CrTlO3 (space group #62) was studied in r²SCAN, where its energy gain of the lowest magnetic state found (collinear or noncollinear) over the trial's own order equals 0.0 meV per magnetic atom, its frozen-geometry noncollinear (NCL) energy gain equals 0.0 meV per magnetic atom, its E(lowest collinear) − E(noncollinear) equals 0.0 meV per magnetic atom, its noncoplanar energy gain ΔE vs. the lowest collinear or coplanar spin arrangement equals 0.0 meV per magnetic atom, its stabilisation of the most favourable collinear or non-collinear magnetic structure with respect to FM equals 29.7 meV per magnetic atom and its magnetisation with non-collinear order allowed equals 0.00 T.
Within r²SCAN+rVV10, C10H8F3NO3S (space group P21) is found to have a N 2p electron count per atom (filled states) of 3.6, an occupied N 2p band center relative to the valence band maximum of -5.15 eV, a S 3p electron count per atom (filled states) of 2.6, an occupied S 3p band center relative to the valence band maximum of -5.39 eV, a F 2p electron count per atom (filled states) of 5.2 and an occupied F 2p band center relative to the valence band maximum of -6.31 eV.
Within r²SCAN, AlZrMn2 (space group #225) is found to have a rigidity modulus of 49.5 GPa, a Young's modulus E of 125 GPa, a Poisson's coefficient ν of 0.26, a density of 5.87 g/cm³, a bulk modulus B of 85.8 GPa and a universal anisotropic index of 1.8.
Sn2Ti6Si (space group #189) was studied in r²SCAN, where its C_abs/V of a small sphere in water (400–700 nm) equals 15 μm²/μm³ and its C_abs/V of a small sphere in water (700–1350 nm) equals 4.7 μm²/μm³.
PdZrTe4 (space group #164) was studied in GGA-PBEsol, where its bulk modulus equals 43 GPa.
Ru5Ta3 (space group #65) was studied in r²SCAN, where its net magnetic moment μ equals 0.00 Bohr magnetons per atom.
a PtW gate on amorphous Al2O3 was studied in r²SCAN (remark: a learned potential made the glass; this method failed a lab check: effective work function on HfO₂), where its effective work function equals 4.692 eV.
Within r²SCAN+rVV10, a film of orthorhombic Mo2C(111) on cubic Mo(110) is found to have an interfacial work of separation of 4.81 J m⁻², a shortest nearest-neighbor distance across the interface of 2.18 Å and an interfacial contact potential of -0.546 eV.
Rh3Ge7 (space group #229) was studied in r²SCAN, where its density equals 8.30 g/cm³, its formation energy with respect to competing phases equals 76 meV/atom, its crystal binding energy relative to isolated atoms equals 4.61 eV/atom and its D(EF) equals 0.24 per eV per atom.
InMg13Te7Se7(10-14) surface (space group #146) was studied in r²SCAN, where its surface energy γ equals 0.52 J m⁻².
Within r²SCAN+rVV10, a film of tetragonal TaRu(111) on rhombohedral Bi2Te3(0001) is found to have a shortest nearest-neighbor distance across the interface of 2.83 Å.
PdSr2RaO5 (space group #71) (+1.6% uniaxial strain along [010], other dimensions held) was studied in v2-sregTM, where its electronic DOS in a window of about ±0.2 eV centered on the Fermi energy equals 0.250 states/eV per atom.
Within r²SCAN, tin(II) sulfide(001) surface (space group #19) (8.3 Å film) is found to have a surface electron affinity of 3.65 eV. As measured, SnS (Pnma) has a surface electron affinity of 3.65 eV (single crystal, 300 K, XPS and IPES).
Within r²SCAN, MnPt14Cu (space group P4/mmm) is found to have a shortest Pt–Cu bond length of 2.73 Å, a minimum Pt–Pt interatomic distance of 2.73 Å and a shortest Mn–Pt bond length of 2.74 Å.
Within r²SCAN+rVV10, Zn2Au4Y3 (space group #38) is found to have an E_f of -0.78 eV/atom.
SnBiSr2S5 (space group #36) was studied in r²SCAN+rVV10, where its calculated band-gap energy (incl. SOC) equals 0.00 eV.